Simulation summary

Cu₃PTe₄ in Pmn2₁, orthorhombic was studied in r2SCAN+rVV10, where its phosphorus electric field gradient (V_zz) equals 0.26 ×10²¹ V/m² and its (V_xx − V_yy)/V_zz at the P site equals 0.93.

Within DFT (r2SCAN), MgRhF₆ in P312, trigonal is found to have a fluorine electric field gradient (V_zz) of 17.4 ×10²¹ V/m² and a (V_xx − V_yy)/V_zz at the F site of 0.16.

SbNSe in P2₁/c, monoclinic was studied in r2SCAN+rVV10, where its antimony electric field gradient (V_zz) equals -27.2 ×10²¹ V/m², its (V_xx − V_yy)/V_zz at the Sb site equals 0.63, its magnitude of the Sb quadrupole coupling constant equals 357 MHz, its max. NQR freq. (Sb) equals 101 MHz, its nitrogen electric field gradient (V_zz) equals -11.4 ×10²¹ V/m² and its (V_xx − V_yy)/V_zz at the N site equals 0.01.

Within r2SCAN+rVV10, C₆H₄CuN₄O₂ in P2₁/c, monoclinic is found to have a copper electric field gradient (V_zz) of -12.2 ×10²¹ V/m², a (V_xx − V_yy)/V_zz at the Cu site of 0.52, a magnitude of the Cu quadrupole coupling constant of 65.1 MHz and a max. NQR freq. (Cu) of 34.0 MHz.

Within r2SCAN+rVV10, Sr₃GaP₃ in Cmce, orthorhombic is found to have a gallium electric field gradient (V_zz) of 2.35 ×10²¹ V/m², a (V_xx − V_yy)/V_zz at the Ga site of 0.98, a magnitude of the Ga quadrupole coupling constant of 9.71 MHz and a max. NQR freq. (Ga) of 5.58 MHz.

CsCuAmS3 in Cmcm was studied in r2SCAN+rVV10, where its cesium electric field gradient (V_zz) equals 7.34 ×10²¹ V/m², its (V_xx − V_yy)/V_zz at the Cs site equals 0.71, its magnitude of the Cs quadrupole coupling constant equals 0.609 MHz, its max. NQR freq. (Cs) equals 0.124 MHz, its copper electric field gradient (V_zz) equals -0.57 ×10²¹ V/m² and its (V_xx − V_yy)/V_zz at the Cu site equals 0.63.

HgNiGe2O6 in C2/c was studied in r2SCAN+U, where its nickel electric field gradient (V_zz) equals -4.76 ×10²¹ V/m², its (V_xx − V_yy)/V_zz at the Ni site equals 0.12, its magnitude of the Ni quadrupole coupling constant equals 18.7 MHz, its max. NQR freq. (Ni) equals 9.35 MHz, its germanium electric field gradient (V_zz) equals -8.14 ×10²¹ V/m² and its (V_xx − V_yy)/V_zz at the Ge site equals 0.29.

LiSn₂SbTe₄ in P2/m, monoclinic was studied in r2SCAN+rVV10, where its lithium electric field gradient (V_zz) equals 0.01 ×10²¹ V/m², its antimony electric field gradient (V_zz) equals -2.40 ×10²¹ V/m², its (V_xx − V_yy)/V_zz at the Sb site equals 0.40, its magnitude of the Sb quadrupole coupling constant equals 31.5 MHz and its max. NQR freq. (Sb) equals 9.19 MHz.

Within DFT (r2SCAN), Ba₅V₂O₄S₈ in Cmce, orthorhombic is found to have a vanadium electric field gradient (V_zz) of 2.64 ×10²¹ V/m², a (V_xx − V_yy)/V_zz at the V site of 0.28, a magnitude of the V quadrupole coupling constant of 3.32 MHz and a max. NQR freq. (V) of 0.705 MHz.

Within DFT (r2SCAN), PtZnGe in P4/nmm, tetragonal is found to have a zinc electric field gradient (V_zz) of 0.45 ×10²¹ V/m², a (V_xx − V_yy)/V_zz at the Zn site of 0.00, a magnitude of the Zn quadrupole coupling constant of 1.33 MHz, a max. NQR freq. (Zn) of 0.399 MHz, a germanium electric field gradient (V_zz) of -1.91 ×10²¹ V/m² and a (V_xx − V_yy)/V_zz at the Ge site of 0.00.

Sr₈AuGa₂ in Cm, monoclinic was studied in DFT (r2SCAN), where its gallium electric field gradient (V_zz) equals 7.53 ×10²¹ V/m², its magnitude of the Ga quadrupole coupling constant equals 31.1 MHz and its max. NQR freq. (Ga) equals 15.9 MHz.

La₃Sc in I4/mmm, tetragonal was studied in DFT (r2SCAN), where its scandium electric field gradient (V_zz) equals -1.15 ×10²¹ V/m², its (V_xx − V_yy)/V_zz at the Sc site equals 0.00, its magnitude of the Sc quadrupole coupling constant equals 6.09 MHz and its max. NQR freq. (Sc) equals 1.31 MHz.

Within DFT (r2SCAN), BaNi₂S₄ in P2₁/m, monoclinic is found to have a barium electric field gradient (V_zz) of -3.48 ×10²¹ V/m², a (V_xx − V_yy)/V_zz at the Ba site of 0.95, a magnitude of the Ba quadrupole coupling constant of 19.9 MHz and a max. NQR freq. (Ba) of 11.3 MHz.

Within r2SCAN+rVV10, Rb3ZrSe3 in C2/m is found to have a zirconium electric field gradient (V_zz) of -8.98 ×10²¹ V/m², a (V_xx − V_yy)/V_zz at the Zr site of 0.71, a magnitude of the Zr quadrupole coupling constant of 38.2 MHz and a max. NQR freq. (Zr) of 10.6 MHz.

Mn₁₂Fe₁₇ in I-43m, cubic was studied in DFT (r2SCAN), where its manganese electric field gradient (V_zz) equals 3.28 ×10²¹ V/m², its (V_xx − V_yy)/V_zz at the Mn site equals 0.32, its magnitude of the Mn quadrupole coupling constant equals 26.2 MHz and its max. NQR freq. (Mn) equals 7.71 MHz.

LiPaNpO₆ in P-31c, trigonal was studied in DFT (r2SCAN), where its lithium electric field gradient (V_zz) equals -0.059 ×10²¹ V/m², its (V_xx − V_yy)/V_zz at the Li site equals 0.00, its magnitude of the Li quadrupole coupling constant equals 0.057 MHz, its max. NQR freq. (Li) equals 0.028 MHz, its oxygen electric field gradient (V_zz) equals 2.87 ×10²¹ V/m² and its (V_xx − V_yy)/V_zz at the O site equals 0.60.

Within r2SCAN+U, KSr₂UO₅ in Immm, orthorhombic is found to have a potassium electric field gradient (V_zz) of 2.29 ×10²¹ V/m², a (V_xx − V_yy)/V_zz at the K site of 0.16, a magnitude of the K quadrupole coupling constant of 3.34 MHz, a max. NQR freq. (K) of 1.68 MHz, a strontium electric field gradient (V_zz) of 6.67 ×10²¹ V/m² and a (V_xx − V_yy)/V_zz at the Sr site of 0.44.

Within DFT (r2SCAN), MgPd₈Pt₂ in C2/m, monoclinic is found to have a magnesium electric field gradient (V_zz) of 0.14 ×10²¹ V/m², a (V_xx − V_yy)/V_zz at the Mg site of 0.44, a magnitude of the Mg quadrupole coupling constant of 0.674 MHz and a max. NQR freq. (Mg) of 0.195 MHz.

Within DFT (r2SCAN), La₂ONBr in C2/m, monoclinic is found to have an oxygen electric field gradient (V_zz) of -0.29 ×10²¹ V/m², a (V_xx − V_yy)/V_zz at the O site of 0.57, a magnitude of the O quadrupole coupling constant of 0.179 MHz, a max. NQR freq. (O) of 0.051 MHz, a nitrogen electric field gradient (V_zz) of 1.74 ×10²¹ V/m² and a (V_xx − V_yy)/V_zz at the N site of 0.71.

CaAuSn in Imm2 was studied in DFT (r2SCAN), where its tin electric field gradient (V_zz) equals 15.1 ×10²¹ V/m² and its (V_xx − V_yy)/V_zz at the Sn site equals 0.02.

CsKO in R3m, rhombohedral was studied in r2SCAN+rVV10, where its cesium electric field gradient (V_zz) equals -1.00 ×10²¹ V/m², its (V_xx − V_yy)/V_zz at the Cs site equals 0.00, its magnitude of the Cs quadrupole coupling constant equals 0.083 MHz, its max. NQR freq. (Cs) equals 0.018 MHz, its potassium electric field gradient (V_zz) equals 5.16 ×10²¹ V/m² and its (V_xx − V_yy)/V_zz at the K site equals 0.00.

LiGa(CO₃)₂ in R-3, rhombohedral was studied in DFT (r2SCAN), where its lithium electric field gradient (V_zz) equals -0.079 ×10²¹ V/m², its (V_xx − V_yy)/V_zz at the Li site equals 0.00, its magnitude of the Li quadrupole coupling constant equals 0.076 MHz, its max. NQR freq. (Li) equals 0.038 MHz, its gallium electric field gradient (V_zz) equals -0.40 ×10²¹ V/m² and its (V_xx − V_yy)/V_zz at the Ga site equals 0.00.

Within DFT (r2SCAN), MgHfTi in P4/nmm is found to have a magnesium electric field gradient (V_zz) of -1.03 ×10²¹ V/m², a (V_xx − V_yy)/V_zz at the Mg site of 0.00, a magnitude of the Mg quadrupole coupling constant of 4.94 MHz, a max. NQR freq. (Mg) of 1.48 MHz, a hafnium electric field gradient (V_zz) of 1.49 ×10²¹ V/m² and a (V_xx − V_yy)/V_zz at the Hf site of 0.00.

Within DFT (r2SCAN), LaMoN3 in P4mm is found to have a lanthanum electric field gradient (V_zz) of 7.43 ×10²¹ V/m², a (V_xx − V_yy)/V_zz at the La site of 0.00, a magnitude of the La quadrupole coupling constant of 37.0 MHz, a max. NQR freq. (La) of 7.93 MHz, a molybdenum electric field gradient (V_zz) of 12.7 ×10²¹ V/m² and a (V_xx − V_yy)/V_zz at the Mo site of 0.00.